Simulation summary

formula  space group  method  result
Cr3SSe3  Cm, #8  r2SCAN  average Bader charge of Cr 1.24 e; average Bader charge of Se -0.91 e; average Bader charge of S -1.00 e
AgAu2Cs6I3  C2/m, #12  r2SCAN+rVV10  average Bader charge of Cs 0.79 e; average Bader charge of Ag -0.71 e; average Bader charge of Au -0.80 e; average Bader charge of I -0.81 e
CuIn5Rh6  Cmmm, #65  r2SCAN  average Bader charge of Rh -0.62 e; average Bader charge of Cu 0.18 e; average Bader charge of In 0.71 e
C16H12N8PdPtS4  C2/m, #12  r2SCAN+rVV10  average Bader charge of Pd 0.37 e; average Bader charge of Pt 0.70 e; average Bader charge of C 0.56 e; average Bader charge of N -1.39 e; average Bader charge of H 0.11 e; average Bader charge of S -0.06 e
Ca4Pt3Ge  Pmm2  r2SCAN  average Bader charge of Ca 1.38 e; average Bader charge of Pt -1.57 e; average Bader charge of Ge -0.83 e
C11H10N2O5S  P-1  r2SCAN+rVV10  average Bader charge of C 0.38 e; average Bader charge of H 0.09 e; average Bader charge of O -1.27 e; average Bader charge of N -1.31 e; average Bader charge of S 3.85 e
CaIn12Sn6  R-3, #148  r2SCAN  average Bader charge of Ca 1.31 e; average Bader charge of In 0.05 e; average Bader charge of Sn -0.31 e
B4Fe4Sc  P42/n, #86  r2SCAN  average Bader charge of Sc 1.69 e; average Bader charge of Fe 0.23 e; average Bader charge of B -0.65 e